DFT results

| crystal | space group | functional | result |
|---|---|---|---|
| Al₄CoLa | Cmcm | DFT-PBEsol | volume of the conventional unit cell 433.4 Å³; number of formula units Z 4; volume per atom 18.06 Å³ |
| CaCuSi₃ | I4mm | N12 | volume of the conventional unit cell 160.1 Å³; number of atoms in the cell 10 |
| Hf₂OSn | Cc | DFT (LDA) | volume of the conventional unit cell (16 atoms) 276.2 Å³ |
| C₂₂H₂₂MnN₈O₆S₂ | P1̄ | r2SCAN+rVV10 | volume of the conventional unit cell 632.6 Å³; number of atoms in the cell 61; volume per atom 10.37 Å³ |
| AgCuInSc | F4̄3m | DFT (r2SCAN) | volume of the conventional unit cell (16 atoms) 283.1 Å³; volume per atom 17.69 Å³ |
| half-Heusler NiSbY | - | PET-MAD-S 1.6 (machine-learned potential) | volume of the conventional unit cell 253.3 Å³; number of formula units Z 4; volume per atom 21.11 Å³ |
| PdS₄Ti₂ | Cm | DFT (r2SCAN) | volume of the conventional unit cell 265.9 Å³; number of atoms in the cell 14 |
| Al₃CrO₆ | R3̄c | r2SCAN+U | volume of the conventional unit cell (hexagonal axes, 120 atoms) 1057 Å³ |
| F₁₃RbSb₄ | I4/m | HSE06+D3 | volume of the conventional unit cell (36 atoms) 594.7 Å³ |
| AlAu₂Y | Fm3̄m | OFR2 | volume of the conventional unit cell (Z = 4) 306.6 Å³ |
| 1T-platinum diselenide | - | r2SCAN+rVV10+SOC | volume of the conventional unit cell (Z = 1) 63.79 Å³; volume per atom 21.26 Å³ |
| CaCu₄Sb₂ | R3̄m | DFT-PBEsol | volume of the conventional unit cell (hexagonal axes) 373.8 Å³; number of formula units Z 3 |
| chalcopyrite MgSiAs2 | I-42d | optB86b-vdW | volume of the conventional unit cell (16 atoms) 380.2 Å³ |
| L21 HfInPd₂ | - | DFT (r2SCAN) | volume of the conventional unit cell 280.5 Å³; number of atoms in the cell 16; volume per atom 17.53 Å³ |
| Sn4SiGe3 | P3m1 | optB88-vdW | volume of the conventional unit cell (8 atoms) 240.1 Å³ |
| AuKPt | Imma | DFT (r2SCAN) | volume of the conventional unit cell 249.5 Å³; number of formula units Z 4 |